According to HSE, SrGa2SnO6 (R-3, no. 148) has a magnetic moment of 0.00 μB per formula unit. According to r²SCAN+D4, La4C2TeCl2 (P-3m1) has a magnetic moment of 0.00 μB per formula unit.